DFT (r2SCAN) gives FeGa [R-3m, rhombohedral] (evaluated at temperature T = 600 K) a frequency at which the normalised accumulated lattice thermal conductivity for 100 nm crystallites reaches 50% of 54 cm-1 and a frequency at which the normalised accumulated lattice thermal conductivity for 100 nm crystallites reaches 90% of 159 cm-1.
r2SCAN+U gives MgNiO2 [R-3m, rhombohedral] (evaluated at temperature T = 600 K) a frequency at which the normalised accumulated lattice thermal conductivity for 100 nm crystallites reaches 50% of 178 cm-1 and a frequency at which the normalised accumulated lattice thermal conductivity for 100 nm crystallites reaches 90% of 392 cm-1.
DFT (r2SCAN) predicts that MgZrN2 [I41/amd] (at 300 K) has a frequency at which the normalised accumulated lattice thermal conductivity for 100 nm crystallites reaches 50% of 134 cm-1 and a frequency at which the normalised accumulated lattice thermal conductivity for 100 nm crystallites reaches 90% of 409 cm-1.
r2SCAN+rVV10 gives ScSiTe3 [P-31m, trigonal] (evaluated at temperature T = 300 K) a frequency at which the normalised accumulated lattice thermal conductivity for 100 nm crystallites reaches 50% of 44 cm-1 and a frequency at which the normalised accumulated lattice thermal conductivity for 100 nm crystallites reaches 90% of 81 cm-1.
r2SCAN+U gives MgCoCr4O8 [F-43m, cubic] (evaluated at temperature T = 600 K) a frequency at which the normalised accumulated lattice thermal conductivity for 100 nm crystallites reaches 50% of 113 cm-1 and a frequency at which the normalised accumulated lattice thermal conductivity for 100 nm crystallites reaches 90% of 272 cm-1.
r2SCAN+U gives CoSnF6 [R-3, rhombohedral] (evaluated at temperature T = 600 K) a frequency at which the normalised accumulated lattice thermal conductivity for 100 nm crystallites reaches 50% of 63 cm-1 and a frequency at which the normalised accumulated lattice thermal conductivity for 100 nm crystallites reaches 90% of 178 cm-1.
r2SCAN+U gives MnRuO4 [I41md, tetragonal] (evaluated at temperature T = 300 K) a frequency at which the normalised accumulated lattice thermal conductivity for 100 nm crystallites reaches 50% of 134 cm-1 and a frequency at which the normalised accumulated lattice thermal conductivity for 100 nm crystallites reaches 90% of 271 cm-1.
r2SCAN+rVV10 gives Cd2Sn2SbP3 [C2, monoclinic] (evaluated at temperature T = 300 K) a frequency at which the normalised accumulated lattice thermal conductivity for 100 nm crystallites reaches 50% of 47 cm-1 and a frequency at which the normalised accumulated lattice thermal conductivity for 100 nm crystallites reaches 90% of 109 cm-1.
DFT (r2SCAN) gives Ba3P4O13 [P-1] (at 300 K) a frequency at which the normalised accumulated lattice thermal conductivity for 100 nm crystallites reaches 50% of 50 cm-1 and a frequency at which the normalised accumulated lattice thermal conductivity for 100 nm crystallites reaches 90% of 490 cm-1.
DFT (r2SCAN) gives Zr2ON2 [I4/mmm, tetragonal] (evaluated at temperature T = 600 K) a frequency at which the normalised accumulated lattice thermal conductivity for 100 nm crystallites reaches 50% of 94 cm-1 and a frequency at which the normalised accumulated lattice thermal conductivity for 100 nm crystallites reaches 90% of 479 cm-1.
DFT (r2SCAN) predicts that half-Heusler ScNiSb [F-43m] (at 600 K) has a frequency at which the normalised accumulated lattice thermal conductivity for 100 nm crystallites reaches 50% of 98 cm-1 and a frequency at which the normalised accumulated lattice thermal conductivity for 100 nm crystallites reaches 90% of 142 cm-1.
r2SCAN+U predicts that ZnCoAl4O8 [F-43m] (at 600 K) has a frequency at which the normalised accumulated lattice thermal conductivity for 100 nm crystallites reaches 50% of 128 cm-1 and a frequency at which the normalised accumulated lattice thermal conductivity for 100 nm crystallites reaches 90% of 410 cm-1.
DFT (r2SCAN) gives MgInRhO4 [P4122, tetragonal] (evaluated at temperature T = 600 K) a frequency at which the normalised accumulated lattice thermal conductivity for 100 nm crystallites reaches 50% of 79 cm-1 and a frequency at which the normalised accumulated lattice thermal conductivity for 100 nm crystallites reaches 90% of 200 cm-1.
DFT (r2SCAN) predicts that Hf5Te4 [I4/m, tetragonal] (evaluated at temperature T = 600 K) has a frequency at which the normalised accumulated lattice thermal conductivity for 100 nm crystallites reaches 50% of 47 cm-1 and a frequency at which the normalised accumulated lattice thermal conductivity for 100 nm crystallites reaches 90% of 114 cm-1.
DFT (r2SCAN) gives CaY2Ge4O12 [Cmme] (at 600 K) a frequency at which the normalised accumulated lattice thermal conductivity for 100 nm crystallites reaches 50% of 66 cm-1 and a frequency at which the normalised accumulated lattice thermal conductivity for 100 nm crystallites reaches 90% of 331 cm-1.
r2SCAN+rVV10 predicts that BaSr5Te6 [C2/m] (at 300 K) has a frequency at which the normalised accumulated lattice thermal conductivity for 100 nm crystallites reaches 50% of 59 cm-1 and a frequency at which the normalised accumulated lattice thermal conductivity for 100 nm crystallites reaches 90% of 90 cm-1.
r2SCAN+rVV10 gives K3VS4 [Pnma, orthorhombic] (evaluated at temperature T = 300 K) a frequency at which the normalised accumulated lattice thermal conductivity for 100 nm crystallites reaches 50% of 42 cm-1 and a frequency at which the normalised accumulated lattice thermal conductivity for 100 nm crystallites reaches 90% of 118 cm-1.
DFT (r2SCAN) predicts that CaCuO2 [Cmcm] (at 600 K) has a frequency at which the normalised accumulated lattice thermal conductivity for 100 nm crystallites reaches 50% of 108 cm-1 and a frequency at which the normalised accumulated lattice thermal conductivity for 100 nm crystallites reaches 90% of 307 cm-1.
DFT (r2SCAN) predicts that Ba8Zr3Sb4O24 [I4/mmm, tetragonal] (evaluated at temperature T = 300 K) has a frequency at which the normalised accumulated lattice thermal conductivity for 100 nm crystallites reaches 50% of 66 cm-1 and a frequency at which the normalised accumulated lattice thermal conductivity for 100 nm crystallites reaches 90% of 235 cm-1.
r2SCAN+U predicts that NiSnF4 [P-1] (at 300 K) has a frequency at which the normalised accumulated lattice thermal conductivity for 100 nm crystallites reaches 50% of 65 cm-1 and a frequency at which the normalised accumulated lattice thermal conductivity for 100 nm crystallites reaches 90% of 310 cm-1.
DFT (r2SCAN) predicts that Ge3P4 [P-43m, cubic] (evaluated at temperature T = 600 K) has a frequency at which the normalised accumulated lattice thermal conductivity for 100 nm crystallites reaches 50% of 90 cm-1 and a frequency at which the normalised accumulated lattice thermal conductivity for 100 nm crystallites reaches 90% of 148 cm-1.
DFT (r2SCAN) gives BaIn2(P2O7)2 [C2/c, monoclinic] (evaluated at temperature T = 600 K) a frequency at which the normalised accumulated lattice thermal conductivity for 100 nm crystallites reaches 50% of 59 cm-1 and a frequency at which the normalised accumulated lattice thermal conductivity for 100 nm crystallites reaches 90% of 332 cm-1.
DFT (r2SCAN) gives SrGeOSe2 [P212121] (at 600 K) a frequency at which the normalised accumulated lattice thermal conductivity for 100 nm crystallites reaches 50% of 40 cm-1 and a frequency at which the normalised accumulated lattice thermal conductivity for 100 nm crystallites reaches 90% of 231 cm-1.
DFT (r2SCAN) gives Zr3Ni4Bi2Sb2 [I-42m, tetragonal] (evaluated at temperature T = 600 K) a frequency at which the normalised accumulated lattice thermal conductivity for 100 nm crystallites reaches 50% of 56 cm-1 and a frequency at which the normalised accumulated lattice thermal conductivity for 100 nm crystallites reaches 90% of 138 cm-1.
DFT (r2SCAN) predicts that Gd2W2O9 [P21/c, monoclinic] (evaluated at temperature T = 600 K) has a frequency at which the normalised accumulated lattice thermal conductivity for 100 nm crystallites reaches 50% of 51 cm-1 and a frequency at which the normalised accumulated lattice thermal conductivity for 100 nm crystallites reaches 90% of 265 cm-1.
r2SCAN+U gives MnAl2O4 spinel [Fd-3m] (at 300 K) a frequency at which the normalised accumulated lattice thermal conductivity for 100 nm crystallites reaches 50% of 125 cm-1 and a frequency at which the normalised accumulated lattice thermal conductivity for 100 nm crystallites reaches 90% of 388 cm-1.
DFT (r2SCAN) predicts that KNpN2 [C2/m] (at 300 K) has a frequency at which the normalised accumulated lattice thermal conductivity for 100 nm crystallites reaches 50% of 88 cm-1 and a frequency at which the normalised accumulated lattice thermal conductivity for 100 nm crystallites reaches 90% of 283 cm-1.
DFT (r2SCAN) gives YInTeO6 [P-31c] (at 300 K) a frequency at which the normalised accumulated lattice thermal conductivity for 100 nm crystallites reaches 50% of 82 cm-1 and a frequency at which the normalised accumulated lattice thermal conductivity for 100 nm crystallites reaches 90% of 204 cm-1.
r2SCAN+U gives mullite-type BiMn2O5 (evaluated at temperature T = 600 K) a frequency at which the normalised accumulated lattice thermal conductivity for 100 nm crystallites reaches 50% of 63 cm-1 and a frequency at which the normalised accumulated lattice thermal conductivity for 100 nm crystallites reaches 90% of 339 cm-1.
DFT (r2SCAN) gives Gd4Al4O11 [Pm] (at 600 K) a frequency at which the normalised accumulated lattice thermal conductivity for 100 nm crystallites reaches 50% of 74 cm-1 and a frequency at which the normalised accumulated lattice thermal conductivity for 100 nm crystallites reaches 90% of 463 cm-1.
r2SCAN+rVV10 gives GaPSe3S [P1, triclinic] (evaluated at temperature T = 600 K) a frequency at which the normalised accumulated lattice thermal conductivity for 100 nm crystallites reaches 50% of 44 cm-1 and a frequency at which the normalised accumulated lattice thermal conductivity for 100 nm crystallites reaches 90% of 99 cm-1.